1. NbNi2B4 (Immm): r2SCAN meta-GGA shear modulus of elasticity 145 GPa, modulus of elasticity 371 GPa, Poisson's ratio 0.28, density 6.99 g/cm3, bulk modulus (K) 277 GPa, universal anisotropy index (5G_V/GR + KV/KR − 6) 0.58
2. Y2In3 (Fdd2, #43): r2SCAN meta-GGA shear modulus of elasticity 34.4 GPa, modulus of elasticity 87.7 GPa, Poisson's ratio 0.27, density 6.63 g/cm3, bulk modulus (K) 64.5 GPa, universal anisotropy index (5G_V/GR + KV/KR − 6) 0.21
3. Nb7C6 (R-3m, #166): r2SCAN meta-GGA shear modulus of elasticity 166 GPa, modulus of elasticity 416 GPa
4. antiperovskite La3AlN: r²SCAN+rVV10 shear modulus of elasticity 46.5 GPa, modulus of elasticity 115 GPa, Poisson's ratio 0.23, density 5.79 g/cm3, bulk modulus (K) 70.8 GPa, universal anisotropy index (5G_V/GR + KV/KR − 6) 0.06
5. GdVB4 (Pbam): r2SCAN meta-GGA shear modulus of elasticity 197 GPa, modulus of elasticity 450 GPa, Poisson's ratio 0.14, density 6.85 g/cm3, bulk modulus (K) 207 GPa, universal anisotropy index (5G_V/GR + KV/KR − 6) 0.21
6. Tc4Os4CN (P3m1, #156): r2SCAN meta-GGA shear modulus of elasticity 235 GPa, modulus of elasticity 588 GPa
7. Nb2Mn (Cmmm, #65): r2SCAN meta-GGA shear modulus of elasticity 86 GPa, modulus of elasticity 217 GPa
8. Zr6NiAs2 (P-62m, #189): r2SCAN meta-GGA shear modulus of elasticity 71.4 GPa, modulus of elasticity 181 GPa, Poisson's ratio 0.27, density 7.15 g/cm3, bulk modulus (K) 130 GPa, universal anisotropy index (5G_V/GR + KV/KR − 6) 0.10
9. LuY7Ni4F32 (Cm): r²SCAN+U shear modulus of elasticity 41 GPa, modulus of elasticity 105 GPa
10. AgPdIrO6 (P-31c): r2SCAN meta-GGA shear modulus of elasticity 33.7 GPa, modulus of elasticity 91.4 GPa, Poisson's ratio 0.36, density 7.82 g/cm3, bulk modulus (K) 91.5 GPa, universal anisotropy index (5G_V/GR + KV/KR − 6) 3.3
11. La2Pd4InSi3 (P-4m2, #115): r2SCAN meta-GGA shear modulus of elasticity 40.2 GPa, modulus of elasticity 109 GPa, Poisson's ratio 0.35, density 7.74 g/cm3, bulk modulus (K) 120 GPa, universal anisotropy index (5G_V/GR + KV/KR − 6) 0.60
12. SmFeSi (P4/nmm, #129): r2SCAN meta-GGA shear modulus of elasticity 44.2 GPa, modulus of elasticity 113 GPa, Poisson's ratio 0.28, density 6.82 g/cm3, bulk modulus (K) 85.5 GPa, universal anisotropy index (5G_V/GR + KV/KR − 6) 0.65
13. LiMg2CoFeS5 (P3m1, #156): r2SCAN meta-GGA shear modulus of elasticity 24 GPa, modulus of elasticity 63 GPa
14. SrFeP2O7 (P2_1/c, #14): r²SCAN+U shear modulus of elasticity 39 GPa, modulus of elasticity 98 GPa
15. LaRuAl4Ge2 (P4/mmm, #123): r2SCAN meta-GGA shear modulus of elasticity 54.8 GPa, modulus of elasticity 139 GPa, Poisson's ratio 0.26, density 5.44 g/cm3, bulk modulus (K) 97.9 GPa, universal anisotropy index (5G_V/GR + KV/KR − 6) 0.02
16. Na8SnSb4 (Fd-3m, #227): r²SCAN+rVV10 shear modulus of elasticity 10.3 GPa, modulus of elasticity 26.7 GPa, Poisson's ratio 0.29, density 3.29 g/cm3, bulk modulus (K) 21.6 GPa, universal anisotropy index (5G_V/GR + KV/KR − 6) 0.65